First-principles data

MnGeSe3 (space group No. 11) by r²SCAN+rVV10 → occupied Se 4p band center relative to the Fermi level -3.27 eV